First-principles data

[DFT-r2SCAN] CoNi2IrAl4 (space group No. 47): mass density = 8.169 g cm⁻³, average nearest-neighbour interatomic distance = 2.482 Å, lattice parameter a = 2.899 Å, b-axis lattice constant = 5.771 Å, lattice constant c = 5.790 Å, average distance from the Ir site to its 14 nearest neighbors = 2.699 Å
[DFT-r2SCAN] La2NS (space group No. 140): mass density = 6.07 g cm⁻³, atomization energy per atom = 5.61 eV atom⁻¹
[DFT-r2SCAN] CsLiMgH4 (space group No. 160): mass density = 2.66 g cm⁻³, decomposition energy (negative if stable) = 27 meV per atom, atomization energy per atom = 2.25 eV atom⁻¹
[DFT-r2SCAN] Cu5Si2 (space group P21/m): mass density = 7.18 g cm⁻³, decomposition energy (negative if stable) = 58 meV per atom, atomization energy per atom = 4.13 eV atom⁻¹, DOS at the Fermi level = 0.26 per eV per atom